First-principles data

Task: estimate the r²SCAN result for tetragonal ZrPd$_{4}$Zn$_{5}$ [P4/mmm].
Answer: reflectance at a wavelength of 450 nm 44 %, reflectance at a wavelength of 550 nm 56 %, reflectance at a wavelength of 633 nm 65 % and reflectance at a wavelength of 650 nm 67 %